Calculations on silver mercury bromide (Ag₂HgBr₄) in No. 42 with PET-OMAD-S (machine-learned potential) yield a volume of the conventional unit cell (Z = 4) of 869.4 Å³ and a volume per atom of 31.05 Å³.
Calculations on BAlAsSb in No. 25 with MACE-MPA-0 (machine-learned potential) (remark: doubtful: it relaxed to a cell whose proportions differ from the given one's by over 8%) yield a volume of the conventional unit cell of 81.63 Å³, a number of formula units Z of 1 and a volume per atom of 20.41 Å³.
With r²SCAN, we obtain for MgHg₄SeTe₄ in No. 44 a volume of the conventional unit cell of 678.3 Å³ and a number of atoms in the cell of 20.
Calculations on Sn₂Si₅C in No. 82 with GFN1-xTB (tight binding) yield a volume of the conventional unit cell (16 atoms) of 323.9 Å³ and a volume per atom of 20.24 Å³.
Calculations on intermetallic Ti₃RhMn₂ in No. 123 with GGA-PBEsol yield a volume of the conventional unit cell of 79.28 Å³, a number of formula units Z of 1 and a volume per atom of 13.21 Å³.
With r2SCAN+rVV10, we obtain for Mn2VS3 in Pmmn a volume of the conventional unit cell of 1177 Å³ and a number of atoms in the cell of 72.
With r²SCAN, we obtain for B20 NiSi a volume of the conventional unit cell (Z = 4) of 89.00 Å³.
With r2SCAN+U, we obtain for Na4NiPoO6 in P-1 a volume of the conventional unit cell of 286.3 Å³ and a number of formula units Z of 2.
With MACE-MPA-0 (machine-learned potential), we obtain for Y₁₀Ge₃Si₃ in No. 189 a volume of the conventional unit cell of 398.7 Å³ and a number of formula units Z of 1.
Calculations on nickel cobalt silicide (NiCo₂Si₆) in No. 164 with GGA-PBE yield a volume of the conventional unit cell of 116.4 Å³ and a number of formula units Z of 1.
Calculations on lead zinc nitride (Pb₂ZnN₂) in No. 139 with GGA-PBE yield a volume of the conventional unit cell of 188.5 Å³, a number of atoms in the cell of 10 and a volume per atom of 18.85 Å³.
With BEEF-vdW, we obtain for siderite (FeCO₃) in No. 167 a volume of the conventional unit cell (hexagonal axes, Z = 6) of 306.6 Å³.
With PET-OMat-S (machine-learned potential), we obtain for titanium tin oxide (TiSnO₄) in No. 119 a volume of the conventional unit cell (Z = 2) of 157.1 Å³ and a volume per atom of 13.09 Å³.
With r²SCAN, we obtain for Zr6C in P-31m a volume of the conventional unit cell of 148.9 Å³ and a number of formula units Z of 1.
With LDA, we obtain for paraelectric LiNbO3 in R-3c a volume of the conventional unit cell (hexagonal axes, 30 atoms) of 308.9 Å³.
Calculations on Ti₂V₆C₄AsP₃ in No. 8 with r²SCAN yield a volume of the conventional unit cell of 369.9 Å³ and a number of atoms in the cell of 32.